DFT results

With HSE06 + spin-orbit coupling, we obtain for Bi2SSe2 (space group R3m, no. 160) an intrinsic Seebeck coefficient at room temperature of -292 μV/K, an intrinsic Seebeck coefficient at 600 K of -170 μV/K and an intrinsic Seebeck coefficient at 900 K of -112 μV/K.
Calculations on AgCu2Se4V (space group P-42m, no. 111) with r²SCAN + spin-orbit coupling (remark: The undoped crystal's own electrons and holes change the coefficient by 10 μV/K or more up to 10¹⁹ per cm³ at 900 K, and the second set's often at heavier doping and lower temperature too. Those values hang on the gap, and on giving electrons and holes the same relaxation time. r2SCAN usually makes a gap too narrow. HSE06 gives these bands a gap of 1.59 eV) yield an intrinsic Seebeck coefficient at 600 K of 546 μV/K and an intrinsic Seebeck coefficient at 900 K of 411 μV/K.
Calculations on BiLu3O3 (space group C2/m, no. 12) with HSE06 + spin-orbit coupling yield an intrinsic Seebeck coefficient at room temperature of 754 μV/K, an intrinsic Seebeck coefficient at 600 K of 425 μV/K and an intrinsic Seebeck coefficient at 900 K of 316 μV/K.
Calculations on CaSnSeS (space group Pmm2) with r²SCAN + spin-orbit coupling (remark: The undoped crystal's own electrons and holes change the coefficient by 10 μV/K or more up to 10¹⁸ per cm³ at 300 K, up to 10¹⁹ at 600 K and up to 10¹⁹ at 900 K, and the second set's often at heavier doping and lower temperature too. Those values hang on the gap, and on giving electrons and holes the same relaxation time. r2SCAN usually makes a gap too narrow. HSE06 gives these bands a gap of 0.13 eV) yield an undoped a-axis Seebeck coefficient at room temperature of 6 μV/K, an undoped a-axis Seebeck coefficient at 600 K of -17 μV/K, an undoped a-axis Seebeck coefficient at 900 K of -39 μV/K, a Seebeck coefficient along b at zero doping and T = 300 K of 106 μV/K, a Seebeck coefficient along b at zero doping and T = 600 K of 147 μV/K and a Seebeck coefficient along b at zero doping and T = 900 K of 158 μV/K.
Calculations on AuGe2S2 (space group C2/m) with r²SCAN + spin-orbit coupling (remark: The undoped crystal's own electrons and holes change the coefficient by 10 μV/K or more up to 10²¹ per cm³ at 300 K, up to 10²¹ at 600 K and up to 10²¹ at 900 K, and the second set's often at heavier doping and lower temperature too. Those values hang on the overlap, and on giving electrons and holes the same relaxation time. r2SCAN can close a real gap. HSE06 gives these bands no gap) yield an undoped thermopower at room temperature with ∇T along the direction of best electrical conduction of 20 μV/K, an undoped thermopower at 600 K with ∇T along the direction of best electrical conduction of 25 μV/K, an undoped thermopower at 900 K with ∇T along the direction of best electrical conduction of 26 μV/K, a zero-doping Seebeck coefficient at room temperature in the second most conductive principal direction of 17 μV/K, a zero-doping Seebeck coefficient at 600 K in the second most conductive principal direction of 23 μV/K and a zero-doping Seebeck coefficient at 900 K in the second most conductive principal direction of 20 μV/K.
Calculations on AuNbO8P2 (space group C2/m, no. 12) with r²SCAN + spin-orbit coupling (remark: The undoped crystal's own electrons and holes change the coefficient by 10 μV/K or more up to 10¹⁹ per cm³ at 900 K, and the second set's often at heavier doping and lower temperature too. Those values hang on the gap, and on giving electrons and holes the same relaxation time. r2SCAN usually makes a gap too narrow. HSE06 gives these bands a gap of 2.25 eV; The holes are so heavy that they may hop rather than move in bands, which the calculation assumes) yield an undoped thermopower at 900 K with ∇T along the direction of best electrical conduction of -844 μV/K, a zero-doping Seebeck coefficient at 900 K in the second most conductive principal direction of -791 μV/K and a S (undoped, third-best conducting axis, 900 K) of 661 μV/K.
With r²SCAN + spin-orbit coupling, we obtain for HfMg2N4Ti (space group P2/m, no. 10) (remark: The undoped crystal's own electrons and holes change the coefficient by 10 μV/K or more up to 10¹⁸ per cm³ at 900 K, and the second set's often at heavier doping and lower temperature too. Those values hang on the gap, and on giving electrons and holes the same relaxation time. r2SCAN usually makes a gap too narrow. HSE06 gives these bands a gap of 1.54 eV) an undoped thermopower at 600 K with ∇T along the direction of best electrical conduction of -182 μV/K, an undoped thermopower at 900 K with ∇T along the direction of best electrical conduction of -140 μV/K, a zero-doping Seebeck coefficient at 600 K in the second most conductive principal direction of -13 μV/K, a zero-doping Seebeck coefficient at 900 K in the second most conductive principal direction of -57 μV/K, a S (undoped, third-best conducting axis, 600 K) of -298 μV/K and a S (undoped, third-best conducting axis, 900 K) of -167 μV/K.
Calculations on BaAuTeF (space group P4/nmm) with HSE06 + spin-orbit coupling yield an undoped a-axis Seebeck coefficient at 900 K of -167 μV/K and a Seebeck coefficient S_c of the undoped material at 900 K of -875 μV/K.
Calculations on CaSc2Se4 (space group P2/m, no. 10) with HSE06 + spin-orbit coupling yield an undoped thermopower at 900 K with ∇T along the direction of best electrical conduction of -245 μV/K, a zero-doping Seebeck coefficient at 900 K in the second most conductive principal direction of 30 μV/K and a S (undoped, third-best conducting axis, 900 K) of -124 μV/K.
Calculations on PdS3Sn (space group C2/m, no. 12) with r²SCAN + spin-orbit coupling (remark: The undoped crystal's own electrons and holes change the coefficient by 10 μV/K or more up to 10¹⁸ per cm³ at 900 K, and the second set's often at heavier doping and lower temperature too. Those values hang on the gap, and on giving electrons and holes the same relaxation time. r2SCAN usually makes a gap too narrow. HSE06 gives these bands a gap of 1.97 eV) yield an undoped thermopower at 600 K with ∇T along the direction of best electrical conduction of -646 μV/K, an undoped thermopower at 900 K with ∇T along the direction of best electrical conduction of -486 μV/K, a zero-doping Seebeck coefficient at 600 K in the second most conductive principal direction of -580 μV/K, a zero-doping Seebeck coefficient at 900 K in the second most conductive principal direction of -456 μV/K and a S (undoped, third-best conducting axis, 900 K) of 99 μV/K.
Calculations on CuS2SrTeY (space group Cmcm, no. 63) with HSE06 + spin-orbit coupling yield an undoped a-axis Seebeck coefficient at 900 K of 214 μV/K and a Seebeck coefficient along b at zero doping and T = 900 K of -950 μV/K.
Calculations on Ag2MgSnTe4 (space group I-4) with r²SCAN + spin-orbit coupling (remark: The undoped crystal's own electrons and holes change the coefficient by 10 μV/K or more up to 10¹⁸ per cm³ at 600 K and up to 10¹⁹ at 900 K, and the second set's often at heavier doping and lower temperature too. Those values, of which some even have their sign reversed, hang on the gap, and on giving electrons and holes the same relaxation time. r2SCAN usually makes a gap too narrow. HSE06 gives these bands a gap of 0.89 eV) yield an intrinsic Seebeck coefficient at room temperature of -509 μV/K, an intrinsic Seebeck coefficient at 600 K of -216 μV/K and an intrinsic Seebeck coefficient at 900 K of -109 μV/K.
With HSE06, we obtain for CuPbPr (space group P6_3/mmc, no. 194) an intrinsic Seebeck coefficient at room temperature of -5 μV/K, an intrinsic Seebeck coefficient at 600 K of -12 μV/K and an intrinsic Seebeck coefficient at 900 K of -18 μV/K.
With HSE06 + spin-orbit coupling, we obtain for S2SrTe (space group C2/c, no. 15) an undoped thermopower at 900 K with ∇T along the direction of best electrical conduction of -580 μV/K, a zero-doping Seebeck coefficient at 900 K in the second most conductive principal direction of -610 μV/K and a S (undoped, third-best conducting axis, 900 K) of -470 μV/K.
With HSE06, we obtain for AgDyTe2 (space group P-42_1m, no. 113) an undoped a-axis Seebeck coefficient at 900 K of 316 μV/K and a Seebeck coefficient S_c of the undoped material at 900 K of -226 μV/K.
With r²SCAN + spin-orbit coupling, we obtain for La5AgS8 (space group I-4) an intrinsic Seebeck coefficient at 900 K of -74 μV/K.
Calculations on ordered Sn0.25Ge0.75Te (space group R3m, no. 160) with r²SCAN + spin-orbit coupling (remark: The undoped crystal's own electrons and holes change the coefficient by 10 μV/K or more up to 10¹⁸ per cm³ at 300 K, up to 10¹⁹ at 600 K and up to 10¹⁹ at 900 K, and the second set's often at heavier doping and lower temperature too. Those values hang on the gap, and on giving electrons and holes the same relaxation time. r2SCAN usually makes a gap too narrow. HSE06 gives these bands a gap of 0.17 eV) yield an intrinsic Seebeck coefficient at room temperature of 54 μV/K, an intrinsic Seebeck coefficient at 600 K of 25 μV/K and an intrinsic Seebeck coefficient at 900 K of 40 μV/K.
Calculations on MgHg2CdTe4 (space group I-42m) with HSE06 + spin-orbit coupling yield an intrinsic Seebeck coefficient at 600 K of -505 μV/K and an intrinsic Seebeck coefficient at 900 K of -328 μV/K.
Calculations on CuPtAsS2 (space group Cmc21) with r²SCAN + spin-orbit coupling (remark: The undoped crystal's own electrons and holes change the coefficient by 10 μV/K or more up to 10²⁰ per cm³ at 300 K, up to 10²⁰ at 600 K and up to 10²¹ at 900 K, and the second set's often at heavier doping and lower temperature too. Those values, of which some even have their sign reversed, hang on the overlap, and on giving electrons and holes the same relaxation time. r2SCAN can close a real gap. HSE06 gives these bands a gap of 0.43 eV) yield an undoped a-axis Seebeck coefficient at room temperature of 5 μV/K, an undoped a-axis Seebeck coefficient at 600 K of -8 μV/K, an undoped a-axis Seebeck coefficient at 900 K of -24 μV/K, a Seebeck coefficient along b at zero doping and T = 300 K of -58 μV/K, a Seebeck coefficient along b at zero doping and T = 600 K of -81 μV/K and a Seebeck coefficient along b at zero doping and T = 900 K of -71 μV/K.
With r²SCAN + spin-orbit coupling, we obtain for Ca4Hf4O11 (space group Pm, no. 6) (remark: The undoped crystal's own electrons and holes change the coefficient by 10 μV/K or more up to 10¹⁸ per cm³ at 900 K, and the second set's often at heavier doping and lower temperature too. Those values hang on the gap, and on giving electrons and holes the same relaxation time. r2SCAN usually makes a gap too narrow. HSE06 gives these bands a gap of 1.52 eV) an intrinsic Seebeck coefficient at 600 K of 104 μV/K and an intrinsic Seebeck coefficient at 900 K of 92 μV/K.
With HSE06 + spin-orbit coupling, we obtain for YRh3Si2 (space group P6/mmm) an intrinsic Seebeck coefficient at room temperature of -3 μV/K, an intrinsic Seebeck coefficient at 600 K of -4 μV/K and an intrinsic Seebeck coefficient at 900 K of -6 μV/K.
Calculations on Ag2CdSiS4 (space group Pmn21) with r²SCAN + spin-orbit coupling yield an undoped a-axis Seebeck coefficient at 900 K of -425 μV/K, a Seebeck coefficient along b at zero doping and T = 900 K of -706 μV/K and a Seebeck coefficient S_c of the undoped material at 900 K of -769 μV/K.
Calculations on As2AuLa2O (space group C2/m, no. 12) with HSE06 + spin-orbit coupling yield an intrinsic Seebeck coefficient at room temperature of -122 μV/K, an intrinsic Seebeck coefficient at 600 K of -45 μV/K and an intrinsic Seebeck coefficient at 900 K of -13 μV/K.
With HSE06 + spin-orbit coupling, we obtain for RbSc5Te8 (space group C2/m, no. 12) an intrinsic Seebeck coefficient at 600 K of 175 μV/K and an intrinsic Seebeck coefficient at 900 K of 126 μV/K.